First-principles data

## ordered Hf2In0.5Al0.5C (space group No. 187)
r²SCAN results
plasma energy: 4.19 eV
vF,rms: 6.74 ×10⁵ m/s
ρλ: 19.3 ×10⁻¹⁶ Ω m²
ħω_p,min: 2.06 eV
plasma frequency along the direction where it is highest: 4.92 eV
figure of merit ρλ along the optimal transport axis: 14.5 ×10⁻¹⁶ Ω m²

## Au2Rb6S (space group No. 58)
r²SCAN results
plasma energy: 0.68 eV
vF,rms: 2.01 ×10⁵ m/s
ρλ: 254 ×10⁻¹⁶ Ω m²
ħω_p,min: 0.40 eV
plasma frequency along the direction where it is highest: 0.83 eV
figure of merit ρλ along the optimal transport axis: 173 ×10⁻¹⁶ Ω m²

## ordered AuIn0.75Ga0.25 (space group No. 13)
r²SCAN results
plasma energy: 6.95 eV
vF,rms: 11.1 ×10⁵ m/s
ρλ: 11.8 ×10⁻¹⁶ Ω m²
ħω_p,min: 6.70 eV
plasma frequency along the direction where it is highest: 7.20 eV
figure of merit ρλ along the optimal transport axis: 10.9 ×10⁻¹⁶ Ω m²

## Pd6Ni2V (space group No. 12)
r²SCAN results
plasma energy: 3.61 eV
vF,rms: 2.75 ×10⁵ m/s
ρλ: 13.1 ×10⁻¹⁶ Ω m²
ħω_p,min: 3.35 eV
plasma frequency along the direction where it is highest: 4.00 eV
figure of merit ρλ along the optimal transport axis: 11.4 ×10⁻¹⁶ Ω m²